crystal	symmetry	method	result
F4Fr2O2Os	C2/m, #12	r2SCAN shifted to the HSE06 gap	589 nm refractive index for polarization 37° off the c-axis 1.63; refractive index along the b axis at 589 nm 1.65; refractive index at 589 nm for light polarized at 37° to a 2.08
CCaO3-IIIb	-	DFT-r2SCAN	specific heat at constant volume at 298 K 0.795 J g⁻¹ K⁻¹